Simulation summary

Crystal & Symmetry & Case & Method & Remark & Result \\
\hline
monoclinic Bi$_3$InSn$_2$Se$_8$ & C2/m & substitutional Pb impurity at the Bi site ($\mathrm{Pb_{Bi}}$), site 4i at 0.35 0 0.14, in the growth that favours it most & r2SCAN+rVV10 with HSE06 band edges & - & formation energy at the VBM for charge state 0 0.63 eV; formation energy at the VBM for charge state -1 0.63 eV \\
orthorhombic BaSi$_6$ON$_8$ & Imm2 & substitutional C impurity at the N site ($\mathrm{C_{N}}$), site 4d at 0 0.31 0.81, in the growth that favours it most & r2SCAN with HSE06 band edges & further charges may be stable & formation energy at the VBM for charge state 0 1.90 eV; formation energy at the VBM for charge state -1 3.71 eV \\
orthorhombic lanthanum indium oxide & Pnma & substitutional F impurity at the O site ($\mathrm{F_{O}}$), site 4c at 0.46 0.25 0.61, in the growth that favours it most & r2SCAN with HSE06 band edges & - & formation energy at the VBM for charge state +1 -2.12 eV; formation energy at the VBM for charge state 0 2.18 eV; formation energy at the VBM for charge state -1 6.57 eV \\
orthorhombic magnesium germanium nitride & - & antisite N on the Ge sublattice ($\mathrm{N_{Ge}}$), in the growth that favours it most & r2SCAN with HSE06 band edges & - & formation energy at the VBM for charge state +1 6.39 eV; formation energy at the VBM for charge state 0 8.22 eV; formation energy at the VBM for charge state -1 11.22 eV \\
orthorhombic Ra$_2$In$_2$O$_5$ & Ima2 & substitutional Sn impurity at the In site ($\mathrm{Sn_{In}}$), site 4a at 0 0 0.5, in the growth that favours it most & r2SCAN with HSE06 band edges & - & formation energy at the VBM for charge state +1 -1.33 eV; formation energy at the VBM for charge state 0 0.55 eV \\
orthorhombic Rb$_2$Hg$_3$S$_4$ & Ibam & antisite Hg on the S sublattice ($\mathrm{Hg_{S}}$), in the growth that favours it most & r2SCAN+rVV10 with HSE06 band edges & further charges may be stable & formation energy at the VBM for charge state -4 11.26 eV \\
double perovskite La$_2$MgPtO$_6$ & - & Pt vacancy defect ($\mathrm{Vac_{Pt}}$), in the growth that favours it most & r2SCAN with HSE06 band edges & further charges may be stable & formation energy at the VBM for charge state 0 6.16 eV; formation energy at the VBM for charge state -2 7.79 eV; formation energy at the VBM for charge state -3 8.18 eV; formation energy at the VBM for charge state -4 9.27 eV \\
baddeleyite-type niobium(V) oxynitride & P2$_1$/c & native N interstitial ($\mathrm{N_{i}}$), in equilibrium with the phases into which the crystal would decompose & r2SCAN with HSE06 band edges & further charges may be stable & formation energy at the VBM for charge state +3 1.63 eV; formation energy at the VBM for charge state +2 2.48 eV; formation energy at the VBM for charge state +1 3.23 eV; formation energy at the VBM for charge state 0 5.40 eV; formation energy at the VBM for charge state -1 6.64 eV \\
monoclinic AgCuGa$_2$Te$_2$Se$_2$ & C2 & Ga vacancy defect ($\mathrm{Vac_{Ga}}$), site 2b at 0 0.27 0.5, in the growth that favours it most & r2SCAN+rVV10 with HSE06 band edges & further charges may be stable & formation energy at the VBM for charge state -2 2.82 eV; formation energy at the VBM for charge state -3 3.52 eV \\
rhombohedral barium titanium oxide & - & substitutional Ta impurity at the Ti site ($\mathrm{Ta_{Ti}}$), in the growth that favours it most & r2SCAN with HSE06 band edges & further charges may be stable & formation energy at the VBM for charge state +1 -3.35 eV; formation energy at the VBM for charge state 0 0.18 eV \\
two-layer pseudowollastonite (monocalcium silicate) & - & substitutional C impurity at the O site ($\mathrm{C_{O}}$), site 8f at 0.11 0.31 0.75, in the growth that favours it most & r2SCAN with HSE06 band edges & further charges may be stable & formation energy at the VBM for charge state +1 0.91 eV; formation energy at the VBM for charge state 0 4.01 eV; formation energy at the VBM for charge state -1 7.84 eV \\
BaTi2O5 & Pnma & Ti vacancy, site 4c at 0.15 0.25 0.59, in the growth that favours it most & r2SCAN with HSE06 band edges & - & formation energy at the VBM for charge state +3 1.46 eV; formation energy at the VBM for charge state +2 2.30 eV; formation energy at the VBM for charge state +1 3.23 eV; formation energy at the VBM for charge state 0 4.46 eV; formation energy at the VBM for charge state -1 6.47 eV \\